Simulation summary

## CoAlSi in P21/m
r²SCAN results
cell volume: 80.34 Å³
number of atoms in the cell: 6

## Ba3Cr2NbO9 in P-3m1
r2SCAN+U results
cell volume: 191.0 Å³
number of atoms in the cell: 15

## BaSr2S3 in C2/c
HSE06 results
cell volume: 703.4 Å³
number of formula units Z: 4
volume per atom: 29.31 Å³

## CaIrCuZn in R3m
r²SCAN results
cell volume (hexagonal axes): 234.2 Å³
number of atoms in the cell: 12